{"formula": "rock-salt zirconium monophosphide", "case": "spin-orbit: if heavy", "xc": "DFT-r2SCAN", "ρph(300 K) along the best-conducting direction (r2SCAN, SOC-corrected where applicable) [μΩ cm]": 26.81, "ρ_max/ρ_min over directions (r2SCAN, SOC-corrected where applicable)": 1.00, "electrical resistivity due to phonon scattering at 77 K in the Ziman approximation, using r2SCAN with any correction for spin-orbit interaction [μΩ cm]": 4.55, "phonon-limited TCR at 300 K (r2SCAN, including any SOC correction) [% per K]": 0.361, "τ_Drude (300 K, r2SCAN, SOC-corrected where applicable) [fs]": 4.1, "Drude plasma frequency from r2SCAN, SOC-corrected where applicable [eV]": 6.69}
{"formula": "Cu2CaS2", "sg": "P-3m1, #164", "xc": "SevenNet-0 (machine-learned potential)", "volume per atom [Å³/atom]": 17.3}
{"formula": "MgAs2Se4", "sg": "C2/m, #12", "xc": "DFT-r2SCAN", "volume per atom [Å³/atom]": 23.6}
{"formula": "LiAlSi", "sg": "F-43m", "xc": "DFT-r2SCAN", "mean on-site interatomic force constant (IFC) for Li [N/m]": 49, "mean on-site interatomic force constant (IFC) for Al [N/m]": 122, "mean on-site interatomic force constant (IFC) for Si [N/m]": 152}